r2SCAN+D3(BJ) gives C6H10O3 [P32] (at 6 GPa) a calculated minimum vertical band gap of 4.835 eV.
SOGGA predicts that Mg3AlGaO6 [R3m, No. 160] has a calculated minimum vertical band gap of 3.042 eV.
BEEF-vdW predicts that KGaTe2 [I-42d, No. 122] has a calculated minimum vertical band gap of 1.233 eV.
HSE06+D3 gives Zr5SSe9 [P3m1, No. 156] (at 3 GPa) a calculated minimum vertical band gap of 1.424 eV.
PBE0 predicts that InGaS2 [R3m] (-3% biaxial strain in the (0001) plane, other dimensions held) has a calculated minimum vertical band gap of 3.244 eV.
DSH predicts that C8H8I4 [P21/c, No. 14] (under uniaxial strain of +3% in the [010] direction) has a calculated minimum vertical band gap of 4.676 eV.
r2SCAN+rVV10 predicts that RaSrBr4 [R-3m, No. 166] (biaxially strained by +1% in the (0001) plane) has a calculated minimum vertical band gap of 4.875 eV.
LAK gives Mg2PbSe2Te [Cmc21, No. 36] a calculated minimum vertical band gap of 2.310 eV.
r2SCAN+SOC gives GaAl3BAs5 [R3m, No. 160] a calculated minimum vertical band gap of 0.390 eV.
HSE06+D3 predicts that PNO2F6 [C2/m, No. 12] (at 2 GPa) has a calculated minimum vertical band gap of 5.950 eV.
In experiments on SnO2 (P42/mnm), the band gap is 3.6 eV (n-type). ωB97X predicts that rutile SnO2 [P42/mnm, No. 136] (biaxially strained by -0.75% in the (100) plane) has a calculated minimum vertical band gap of 7.925 eV.
HSE12s predicts that LaInO3 [P21/m] has a calculated minimum vertical band gap of 4.421 eV.